First-principles data

amorphous In55Ga17Zn17Si11 oxide
functional: r2SCAN+rVV10
remark: a learned potential made the glass
vibrational entropy at 300 K: 2.54 k_B per atom
zero-point energy (ZPE): 67.2 meV per atom